Computed values

SevenNet-l3i5 (machine-learned potential) gives tetragonal Y₆Cu₂ZnAg₃ (No. 107) an elastic stiffness coefficient c44 of 18.69 GPa, a Hill-averaged Poisson ratio of 0.362, a polycrystalline P-wave velocity of 3.806 km s⁻¹, a transverse sound velocity vt of the polycrystalline aggregate of 1.768 km s⁻¹ and a Debye temperature from elastic wave velocities of 208.4 K.